DFT results

compound  symmetry  method  remark  result
Mn₂Ag₁₅O₃  Cm, monoclinic  r²SCAN  -  volume of the conventional unit cell 628.4 Å³; number of formula units Z 2; volume per atom 15.71 Å³
CsSmCdSe₃  Cmcm, orthorhombic  HSE06+D3  -  unit cell volume 731.3 Å³; number of atoms in the cell 24
MnFe3  Pm-3m  MEAM (force field)  -  cell volume V 47.66 Å³; number of formula units Z 1
FeCu  Cmme, orthorhombic  r²SCAN  -  unit cell volume 93.84 Å³; number of atoms in the cell 8
BeHgS₂  R3m, rhombohedral  PET-OMat-S (machine-learned potential)  -  unit cell volume (hexagonal axes, Z = 3) 240.7 Å³; volume per atom 20.06 Å³
Ti₃Re₃Si₂B  P-6, hexagonal  r²SCAN  -  cell volume 122.7 Å³; number of atoms in the cell 9; volume per atom 13.63 Å³
ZrVTe3S5  P1  PBE  doubtful: this method may have relaxed the cell to another structure than the given one  cell volume V 255.5 Å³; number of formula units Z 1
cubic PbF₂  -  revPBE+D3  -  conventional cell volume (12 atoms) 216.0 Å³
Sc₇Pd₄₀AlSn₈  I4/mmm, tetragonal  r²SCAN  -  volume of the conventional unit cell 1907 Å³; number of formula units Z 2
Pd₅Pt₂Pb  P4/mmm, tetragonal  PBE  -  unit cell volume 130.4 Å³; number of atoms in the cell 8; volume per atom 16.30 Å³
GeSiO₄  P2₁, monoclinic  SevenNet-0 (machine-learned potential)  -  unit cell volume (12 atoms) 186.0 Å³
TlCrO₂Cl₂  Pmm2, orthorhombic  r2SCAN+rVV10  -  volume of the conventional unit cell (Z = 1) 108.9 Å³
IrNb₃Mo₂Te₈  P1, triclinic  r2SCAN+rVV10  -  volume of the conventional unit cell 366.8 Å³; number of formula units Z 1; volume per atom 26.20 Å³
Nb₂O₃F₃  I2₁3, cubic  PBEsol  -  unit cell volume 495.4 Å³; number of formula units Z 4
CuGaI₄  P2/m, monoclinic  PBE+D3  -  volume of the conventional unit cell (Z = 1) 189.5 Å³
CuF₂  Cmmm, orthorhombic  r²SCAN  -  cell volume 71.64 Å³; number of formula units Z 2